Y3Cu9Al2 [Immm] was studied in r²SCAN (remark: the crystal is unstable), where its exothermicity of reaction with solid S equals 4.99 eV per S atom.